First-principles data

At the WC level, Nb3 P4 Ta1 in #5 shows a conventional cell volume of 250.5 Å³ and a number of formula units Z of 2.
According to HSE06, F4 I1 Rb1 Sn2 in #38 has a conventional cell volume of 403.2 Å³ and a number of atoms in the cell of 16.
At the rigid-ion Morse (force field) level, double perovskite Ca$_2$TiSiO$_6$ shows a conventional cell volume of 419.4 Å³ and a number of atoms in the cell of 40.
At the PET-MAD-S 1.6 (machine-learned potential) level, Mg1 O3 Zn2 in #119 shows a conventional cell volume (Z = 2) of 141.6 Å³.